Simulation summary

r2SCAN gives Fe3Ni4Zn (Pmmm) an imaginary part of the interband dielectric function at 3 eV of 15 and an imaginary part of the interband dielectric function at 5 eV of 5.5.
r2SCAN+U predicts that SnVO2 (C2/m) has a r.m.s. amplitude of vibration of tin parallel to the a axis at 298 K of 0.097 Å, a Sn rms displacement from equilibrium along b, ⟨u_b²⟩^(1/2), at 298 K of 0.091 Å, a Sn c-axis RMS displacement at 298 K of 0.103 Å, a r.m.s. amplitude of vibration of vanadium parallel to the a axis at 298 K of 0.066 Å, a V rms displacement from equilibrium along b, ⟨u_b²⟩^(1/2), at 298 K of 0.064 Å and a V c-axis RMS displacement at 298 K of 0.074 Å.
r2SCAN+rVV10 predicts that Sn(100) on ZnO(10−10) (wurtzite structure) (remark: this method failed a lab check: a work of adhesion's change between two substrates) has a reversible work per unit area to separate the interface into two free surfaces of 0.92 J/m² and a Wad (capped at 2γ_metal) of 0.92 J/m².
r2SCAN predicts that MoPt3 (Pmmn) has a single-crystal elastic constant C11 of 470 GPa, a single-crystal elastic constant C12 of 182 GPa, a single-crystal elastic constant C13 of 205 GPa, a single-crystal elastic constant C22 of 506 GPa, a single-crystal elastic constant C23 of 200 GPa and a single-crystal elastic constant C33 of 460 GPa.
r2SCAN+U+rVV10 predicts that TlSn2VCl8 (P-1) has a μ_0M_s of 0.073 T.
r2SCAN+D4 predicts that GaAl3N3As (Pm) ([100] axis strained by +1.6%, remaining dimensions unchanged) has a D(E) averaged from about 0.2 eV below to about 0.2 eV above EF of 0.049 states/eV per atom, a total energy per atom referenced to zero strain of 2.924 meV per atom and a σ_uniaxial (tensile > 0) of 4.528 GPa.
HSE06 gives the C-F pair (CO–FO) in monoclinic gallium oxide a metastable (2+/+) thermodynamic transition level above the valence band edge of 1.66 eV, a metastable (2+/+) thermodynamic transition level below the conduction band edge of 2.52 eV, a metastable (+/0) thermodynamic transition level above the valence band edge of 3.21 eV, a metastable (+/0) thermodynamic transition level below the conduction band edge of 0.97 eV, a metastable (0/−) thermodynamic transition level above the valence band edge of 3.06 eV and a metastable (0/−) thermodynamic transition level below the conduction band edge of 1.12 eV.
r2SCAN gives YAu4Zn2 (I4/mmm) a reflectivity at 450 nm of 53 %, a reflectivity at 550 nm of 59 %, a reflectivity at 633 nm of 63 % and a reflectivity at 650 nm of 63 %.
r2SCAN+rVV10 predicts that C16H12N8S2 (P-1) has an average partial charge on carbon by Bader partitioning of 0.36 e, an average partial charge on hydrogen by Bader partitioning of 0.16 e, an average partial charge on nitrogen by Bader partitioning of -1.03 e and an average partial charge on sulfur by Bader partitioning of 0.30 e.
r2SCAN predicts that Y2AuSi2 (P4/mbm) has an unscreened Drude plasma frequency ħω_p of 3.49 eV, a minimum principal-axis bare plasma energy ħω_p,min of 3.25 eV, a ħω of the lowest plasmon of 14.91 eV, an opaque-surface solar absorptance α_sol of 50 %, a visible light transmission (VLT) through a 10 nm film of 23 % and a hyperbolic bandwidth of 0.00 eV.
r2SCAN predicts that LiPuSe2 (R-3m) has a ΔE_hull of 0.0 meV per atom, a cohesive energy of 4.23 eV atom⁻¹, a density of 6.93 g/cm^3 and an energy of formation including the spin-orbit interaction of -1.740 eV atom⁻¹.
r2SCAN predicts that a neutral Sr vacancy in SrO2 (I4/mmm) (Sr-rich) has a ΔEf of 7.6 eV.
r2SCAN predicts that Fe2PtCu (I4/mmm) has a D(EF) with spin-orbit interaction of 0.59 per eV per atom and a cohesive energy per atom with spin-orbit coupling (SOC) of 4.69 eV atom⁻¹.
HSE12s+SOC gives GaAl7N4As4 (R3m) a theoretical band-gap energy of 0.0 eV.
r2SCAN predicts that ZnAu2F12 (C2/c) has an average electron effective mass of 4.80 m0.
r2SCAN gives Sc3AlO6 (R-3) a rate of change of the top mode's frequency with pressure of 4.6 cm-1/GPa, a mode Grüneisen parameter of the highest-frequency phonon of 1.26, a minimum mode Grüneisen parameter γ_min (ω ≥ 50 cm-1) of 0.23 and a bulk modulus of 193 GPa.
r2SCAN gives the (211) surface plane of Tb3Cu3Sb4 (I-43d) (terminated by Cu over Sb, from the bulk band edges) (remark: 4f levels left out) a surface ionization potential of 5.1 eV.
r2SCAN gives double perovskite Sr2ErRuO6 (T = 300 K) a single-grain lattice thermal conductivity κl (a axis, 100 nm grain) of 2.5 W/m-K, a lattice thermal conductivity along the b axis within a single 100 nm grain of 2.5 W/m-K and a lattice thermal conductivity along the c axis within a single 100 nm grain of 2.5 W/m-K.
r2SCAN with HSE06 band edges gives substitutional As on the Se site (AsSe) in BiIrSe (P213) (growth conditions giving the lowest defect formation energy) a formation energy with the Fermi level at midgap of 0.54 eV.
r2SCAN gives CuMnTiS4 (Imma) (remark: metallic, and in good metals electrons carry most of the heat) a bulk modulus divided by modulus of rigidity of 2.56, a speed of longitudinal sound waves of 5.83 km/s, a transverse acoustic velocity of 2.96 km/s, an average sound speed v_avg of 3.31 km/s, a Debye temperature θD of 378 K and a lower limit of lattice thermal conductivity of 0.96 W/m-K.
r2SCAN gives Co2MnAl (Fm-3m) a G-modulus of 118 GPa and a modulus of elasticity of 296 GPa.
r2SCAN+rVV10 gives LiAg4Cl5 (P3m1) a mh* (ab plane) of 4.7 m0.
r2SCAN+SOC predicts that substitutional Si on the Ge site (SiGe) in Ca3Ru4Ge4 (I-43m) (1 of 12 replaced) has a D(E) averaged from about 0.4 eV below to about 0.4 eV above EF of 0.487 states/eV per atom.
r2SCAN+U predicts that La2FeGeO6 (P-1) has an EFG tensor eigenvalue Vzz for Ge of 1.51 ×10²¹ V/m², an asymmetry parameter η of the Ge EFG tensor of 0.37, a Ge quadrupolar coupling constant CQ (absolute value) of 7.14 MHz and a maximum germanium nuclear quadrupole resonance (NQR) frequency of 1.18 MHz.
r2SCAN predicts that the Ge-H pair (Ge_C–H_i) in cubic diamond (carbon) (remark: Ge_C–H_i(0) is lower with its parts further apart) has a binding energy of the complex (Ge_C^{0} + H_i^{0} → (Ge_C-H_i)^{0}, energy cost of separating the pair) of -0.36 eV.
r2SCAN+rVV10 with HSE06 band edges gives P41212 SiO2(001) on R-3c AlF3(01-12) a ΔEv (SiO2 relative to AlF3) of 2.02 eV and a ΔEc (SiO2 relative to AlF3) of -1.17 eV.
r2SCAN shifted to the HSE06 gap + spin-orbit coupling predicts that K2AcBiTe4 (P2/m) has a refractive index extrapolated to infinite wavelength of 2.88, an ε_inf of 8.32, a RI at 589 nm of 3.81, an optical anisotropy Δn in the long-wavelength limit of 0.353, a birefringence Δn at 589 nm of 0.942 and a direct-transition absorption onset at α = 1 × 10⁴ cm⁻¹ of 1.67 eV.
r2SCAN + spin-orbit coupling predicts that ZnO (zinc oxide) (P3m1) (remark: The undoped crystal's own electrons and holes change the coefficient by 10 μV/K or more up to 10¹⁸ per cm³ at 900 K, and the second set's often at heavier doping and lower temperature too. Those values hang on the gap, and on giving electrons and holes the same relaxation time. r2SCAN usually makes a gap too narrow. HSE06 gives these bands a gap of 2.44 eV) has an intrinsic Seebeck coefficient along the a axis at 900 K of -498 μV/K and a c-axis Seebeck coefficient αc (undoped, T = 900 K) of -577 μV/K.
r2SCAN+rVV10 with HSE06 band edges predicts that the LaYO3(100)/VFeSb(110) interface has a ΔEv (LaYO3 relative to VFeSb) of -3.19 eV and a ΔEc (LaYO3 relative to VFeSb) of 1.72 eV.
r2SCAN+rVV10 gives MnAl2Te4 (P-42m) a theoretical band-gap energy of 1.3 eV.
r2SCAN+U gives Ba4Mn3TiO12 (R-3m) a vibrational Helmholtz energy A_vib at 50 K of 62 meV per atom, a vibrational Helmholtz energy A_vib at 100 K of 60 meV per atom, a vibrational Helmholtz energy A_vib at 200 K of 50 meV per atom, a vibrational Helmholtz energy A_vib at 298 K of 32 meV per atom, a vibrational Helmholtz energy A_vib at 600 K of -58 meV per atom and a vibrational Helmholtz energy A_vib at 1000 K of -235 meV per atom.
r2SCAN predicts that Na2MgSn (P63/mmc) has a one-dimensional r.m.s. amplitude of vibration of sodium atoms at 298 K of 0.157 Å, a one-dimensional r.m.s. amplitude of vibration of magnesium atoms at 298 K of 0.132 Å and a one-dimensional r.m.s. amplitude of vibration of tin atoms at 298 K of 0.110 Å.